| crystal | space group | theory | heat capacity at constant pressure at 300 K by a learned potential [J/(mol K)] |
|---|---|---|---|
| ordered Hf0.25Zr0.5Ti0.25 | P-6m2 | PET-OMAD, quasi-harmonic to first order, at constant pressure (on a structure that the potential relaxed and DFT didn't) | 24.2 |
| GdNiZnGa3 | Cmcm | a learned potential, quasi-harmonic to first order, at constant pressure, on a structure that the potential relaxed and DFT didn't | 146.4 |
| NaBaLaCl6 | P3 | a learned potential, quasi-harmonic to first order, at constant pressure, on a structure that the potential relaxed and DFT didn't | 222.3 |
| Hf6N | R-3 | PET-OMAD, quasi-harmonic to first order, at constant pressure (on a structure that the potential relaxed and DFT didn't) | 163.1 |
| Be2LuB6 | Immm | a learned potential, quasi-harmonic to first order, at constant pressure, on a structure that the potential relaxed and DFT didn't | 141.3 |
| Bi12Rh4Ba | Im-3 | a learned potential, quasi-harmonic to first order, at constant pressure, on a structure that the potential relaxed and DFT didn't | 420 |
| SmVO4 | I41/amd | a learned potential, quasi-harmonic to first order, at constant pressure, on a structure that the potential relaxed and DFT didn't | 112.8 |
| NiMoB | Pnma | a learned potential, quasi-harmonic to first order, at constant pressure, on a structure that the potential relaxed and DFT didn't | 61.5 |
| Al7Os3Y2Si2 | Cmcm | a learned potential, quasi-harmonic to first order, at constant pressure, on a structure that the potential relaxed and DFT didn't | 314 |
| NiF3 (nickel(III) fluoride) | R-3 | a learned potential, quasi-harmonic to first order, at constant pressure, on a structure that the potential relaxed and DFT didn't | 79.6 |
| In3HgSb3Te | R3m | PET-OMAD, quasi-harmonic to first order, at constant pressure, on a structure that the potential relaxed and DFT didn't | 195.2 |
| Lu2SnC | P63/mmc | a learned potential, quasi-harmonic to first order, at constant pressure, on a structure that the potential relaxed and DFT didn't | 90.4 |
| LiNi2CrO4 | Cmmm | a learned potential, quasi-harmonic to first order, at constant pressure, on a structure that the potential relaxed and DFT didn't | 156.0 |
| CePdGe | Pnma | a learned potential, quasi-harmonic to first order, at constant pressure, on a structure that the potential relaxed and DFT didn't | 74.4 |
| FeScGe | P-62m | PET-OMat, quasi-harmonic to first order, at constant pressure, on a structure that the potential relaxed and DFT didn't | 70.5 |
| Ni4NdAs3 | P4/mmm | a learned potential, quasi-harmonic to first order, at constant pressure, on a structure that the potential relaxed and DFT didn't | 193.6 |
| Sn3Zr5Si | P6_3/mcm | a learned potential, quasi-harmonic to first order, at constant pressure, on a structure that the potential relaxed and DFT didn't | 213.3 |
| CoAg3Cl8 | R-3 | PET-OMat, quasi-harmonic to first order, at constant pressure (on a structure that the potential relaxed and DFT didn't) | 283 |
| NaMo3Te3 | P63/m | a learned potential, quasi-harmonic to first order, at constant pressure, on a structure that the potential relaxed and DFT didn't | 168.7 |
| rocksalt scandium monoarsenide (ScAs) | - | a learned potential, quasi-harmonic to first order, at constant pressure, on a structure that the potential relaxed and DFT didn't | 46.8 |
| Bi2CoHf6 | P-62m | PET-MAD, quasi-harmonic to first order, at constant pressure (on a structure that the potential relaxed and DFT didn't) | 221.4 |
| Y2Ca2Sb3 | I2_13 | a learned potential, quasi-harmonic to first order, at constant pressure, on a structure that the potential relaxed and DFT didn't | 171.5 |
| MgLa3O | Pm-3m | PET-OMat, quasi-harmonic to first order, at constant pressure, on a structure that the potential relaxed and DFT didn't | 120.5 |
| PbTlK | P4/nmm | a learned potential, quasi-harmonic to first order, at constant pressure, on a structure that the potential relaxed and DFT didn't | 77.1 |